DFT results

With DFT (PBE), we obtain for MnFe₂As₃ (P6₃/mcm, hexagonal) a density of 7.37 g/cm³, an E_hull (compound itself excluded from the hull) of 90 meV/atom, a crystal binding energy relative to isolated atoms of 3.91 eV/atom and a DOS at EF of 0.74 per eV per atom.

With r2SCAN+D4, we obtain for Ge(PO₄)(OH) (Cc, monoclinic) a density of 3.92 g/cm³ and an E_hull (compound itself excluded from the hull) of -22 meV/atom.

With r2SCAN+rVV10, we obtain for Lu2O2Te (P-3m1) a density of 9.60 g/cm³, an E_hull (compound itself excluded from the hull) of 78 meV/atom and a crystal binding energy relative to isolated atoms of 6.61 eV/atom.

Calculations on NiZrF₆ (Fm3̄m, cubic) with DFT (PBE) yield a density of 3.33 g/cm³, an E_hull (compound itself excluded from the hull) of -28 meV/atom and a crystal binding energy relative to isolated atoms of 5.22 eV/atom.

Calculations on Sr₂LuUO₆ (P2₁/c, monoclinic) with r2SCAN+U yield a density of 7.56 g/cm³ and an E_hull (compound itself excluded from the hull) of -35 meV/atom.

With DFT (r2SCAN), we obtain for TaNi4P2 (P42/mnm) a density of 9.85 g/cm³, an E_hull (compound itself excluded from the hull) of 2 meV/atom, a crystal binding energy relative to isolated atoms of 5.36 eV/atom and a DOS at EF of 0.62 per eV per atom.

Calculations on LuPt₂ (P6₃/mmc, hexagonal) with DFT (PBE) yield a density of 16.96 g/cm³, a crystal binding energy relative to isolated atoms of 6.11 eV/atom and a DOS at EF of 0.35 per eV per atom.

Calculations on LiNbO3-type FeInO₃ with r2SCAN+U yield a density of 6.40 g/cm³ and an E_hull (compound itself excluded from the hull) of 35 meV/atom.

Calculations on La₂Mg₂S₅ (Cmc2₁, orthorhombic) with DFT (PBE) yield a density of 4.08 g/cm³, an E_hull (compound itself excluded from the hull) of 33 meV/atom and a crystal binding energy relative to isolated atoms of 4.81 eV/atom.

With r2SCAN+rVV10, we obtain for BiInSe (R3̄m, rhombohedral) a density of 6.82 g/cm³, a crystal binding energy relative to isolated atoms of 3.02 eV/atom and a DOS at EF of 0.05 per eV per atom.

With DFT (r2SCAN), we obtain for LiBiCr₂O₆ (Imm2, orthorhombic) a density of 6.63 g/cm³, a crystal binding energy relative to isolated atoms of 4.67 eV/atom and a DOS at EF of 0.321 per eV per atom.

Calculations on LiScAs₂O₇ (C2, monoclinic) with DFT (r2SCAN) yield a density of 3.80 g/cm³, an E_hull (compound itself excluded from the hull) of 0 meV/atom and a crystal binding energy relative to isolated atoms of 4.97 eV/atom.

Calculations on C₆H₄O₂S₂ (P1̄, triclinic) with r2SCAN+D4 yield a density of 1.65 g/cm³ and an E_hull (compound itself excluded from the hull) of 304 meV/atom.

With DFT (PBEsol), we obtain for BaAgP (P63/mmc) a density of 6.11 g/cm³ and a DOS at EF of 0.02 per eV per atom.

Calculations on CsTl₄F₅ (I4/mmm, tetragonal) with DFT (PBE) yield a density of 6.93 g/cm³, an E_hull (compound itself excluded from the hull) of 31 meV/atom and a crystal binding energy relative to isolated atoms of 3.33 eV/atom.

Experimentally, CsH (Fm-3m) has a cohesive energy of 82.7 kcal/mol (298 K). Experimentally, CsH (rock salt, Fm-3m) has a density of 3.41 g/cm³ (X-ray density). With DFT (r2SCAN), we obtain for cesium hydride (CsH) (Fd3̄m, cubic) a density of 3.52 g/cm³, an E_hull (compound itself excluded from the hull) of 437 meV/atom and a crystal binding energy relative to isolated atoms of 1.33 eV/atom.

Calculations on ordered Mg₃.₅Cd₁.₅Tl₂ (R3, rhombohedral) with DFT (r2SCAN) yield a density of 6.75 g/cm³, an E_hull (compound itself excluded from the hull) of 35 meV/atom, a crystal binding energy relative to isolated atoms of 1.72 eV/atom and a DOS at EF of 0.34 per eV per atom.

With DFT (r2SCAN), we obtain for NiTi₅N₃ (P4/mmm, tetragonal) a density of 5.53 g/cm³, a crystal binding energy relative to isolated atoms of 6.11 eV/atom and a DOS at EF of 0.68 per eV per atom.

With r2SCAN+rVV10, we obtain for BaPdS₂ (Cmcm, orthorhombic) a density of 5.05 g/cm³, an E_hull (compound itself excluded from the hull) of 15 meV/atom and a crystal binding energy relative to isolated atoms of 4.65 eV/atom.

Calculations on CuNbO₃ (R3c, rhombohedral) with DFT (r2SCAN) yield a density of 6.12 g/cm³, an E_hull (compound itself excluded from the hull) of 77 meV/atom and a crystal binding energy relative to isolated atoms of 5.87 eV/atom.

With r2SCAN+U, we obtain for Ni2Pd3Au2O8 (P-1) a density of 7.66 g/cm³.

Calculations on Ca₃Fe₂O₅Cl₂ (I4/mmm, tetragonal) with r2SCAN+U+rVV10 yield a density of 3.73 g/cm³ and an E_hull (compound itself excluded from the hull) of 13 meV/atom.

With r2SCAN+rVV10, we obtain for rubidium triborate (RbB₃O₅) (P2₁2₁2₁, orthorhombic) (no spin) a density of 3.05 g/cm³ and a crystal binding energy relative to isolated atoms of 6.39 eV/atom.

Calculations on CsAgCdS₂ (Cmme, orthorhombic) with r2SCAN+rVV10 yield a density of 5.02 g/cm³ and a crystal binding energy relative to isolated atoms of 3.14 eV/atom.